{"compound": "RbCaCl3", "space_group": "R-3c", "method": "r2SCAN", "cell volume V (hexagonal axes) [Å³]": 910.8, "number of formula units Z": 6}
{"compound": "platinum telluride (Pt5Te4)", "space_group": "I4/m", "method": "r2SCAN", "volume of the conventional unit cell [Å³]": 413.5, "number of atoms in the cell": 18}